## Rb3PmHo2Se6 (C2/m)
r2SCAN+rVV10 results
remark: 4f levels left out
E above hull: 2 meV/atom
calculated density: 5.49 g cm⁻³

## Rb₃Sm₃US₈ (R3̄m)
r2SCAN+rVV10 results
remark: 4f levels left out
E above hull: 9 meV/atom
calculated density: 4.45 g cm⁻³
non-4f contribution to the total magnetic moment: 0.00 μB per formula unit

## RbCdAsO4 (P21/m)
r²SCAN results
E above hull: 26 meV/atom
atomization energy per atom: 3.90 eV per atom
calculated density: 4.71 g cm⁻³

## CaYCuS₃ (P2₁/m)
r²SCAN results
E above hull: 15 meV/atom
atomization energy per atom: 5.05 eV per atom
calculated density: 3.75 g cm⁻³

## Pb₂YUS₆ (R3)
r2SCAN+rVV10 results
E above hull: 44 meV/atom
atomization energy per atom: 4.89 eV per atom
calculated density: 5.84 g cm⁻³
DFT+SOC formation energy: -1.341 eV per atom

## MnGa₂S₄ (P4̄2m)
r²SCAN results
E above hull: 10 meV/atom
atomization energy per atom: 3.87 eV per atom
calculated density: 3.54 g cm⁻³
experimental value: MnGa2S4 (α, C2/c): density 3.6 g/cm³ (X-ray density)

## Fr₃AuI₆ (Immm)
r2SCAN+rVV10 results
E above hull: 43 meV/atom
calculated density: 5.59 g cm⁻³
DFT+SOC formation energy: -1.060 eV per atom

## Rb₂CuCl₃F (Amm2)
r2SCAN+rVV10 results
E above hull: 50 meV/atom
atomization energy per atom: 3.39 eV per atom
calculated density: 3.11 g cm⁻³

## SrBeF4 (P21/c)
r²SCAN results
E above hull: 7 meV/atom
atomization energy per atom: 5.44 eV per atom
calculated density: 3.88 g cm⁻³

## LiLu2OsO6 (P21/c)
r²SCAN results
E above hull: 0.0 meV/atom
atomization energy per atom: 6.23 eV per atom
calculated density: 9.68 g cm⁻³
DFT+SOC formation energy: -2.690 eV per atom

## Sr₂EuI₆ (C2/m)
r2SCAN+rVV10 results
E above hull: 14 meV/atom
atomization energy per atom: 3.57 eV per atom
calculated density: 4.48 g cm⁻³
DFT+SOC formation energy: -1.881 eV per atom

## SrBOF3 (P21/c)
r²SCAN results
E above hull: 4 meV/atom
atomization energy per atom: 5.79 eV per atom
calculated density: 4.10 g cm⁻³

## SrGa2Te2Se2 (Cccm)
r2SCAN+rVV10 results
E above hull: 21 meV/atom
atomization energy per atom: 3.67 eV per atom
calculated density: 5.07 g cm⁻³
DFT+SOC formation energy: -1.030 eV per atom

## RbK₂CaI₅ (Immm)
r2SCAN+rVV10 results
E above hull: 76 meV/atom
atomization energy per atom: 3.04 eV per atom
calculated density: 3.33 g cm⁻³
DFT+SOC formation energy: -1.672 eV per atom

## RbAgPuSe₃ (Cmcm)
r2SCAN+rVV10 results
E above hull: 0.0 meV/atom
atomization energy per atom: 3.94 eV per atom
calculated density: 6.62 g cm⁻³
DFT+SOC formation energy: -1.315 eV per atom

## Sr₂IrTaO₆ (C2/m)
r²SCAN results
E above hull: 11 meV/atom
atomization energy per atom: 6.25 eV per atom
calculated density: 8.48 g cm⁻³
DFT+SOC formation energy: -2.685 eV per atom